Ta$_{2}$V$_{3}$ (space group Fmmm, No. 69) by LDA (remark: doubtful: it includes the strain energy of another functional's geometry) -> ΔE$_{f}$ 0.1 eV atom⁻¹
Y$_{3}$MnCo$_{3}$ (space group C2/m, No. 12) by r²SCAN -> ΔE$_{f}$ -0.1 eV atom⁻¹
Ca$_{3}$Pd$_{7}$Ga$_{2}$ (space group R-3m, No. 166) by r²SCAN -> ΔE$_{f}$ -0.8 eV atom⁻¹
CsAg$_{2}$MnBr$_{8}$ (space group P-1, No. 2) by r²SCAN+U+rVV10 -> ΔE$_{f}$ -0.8 eV atom⁻¹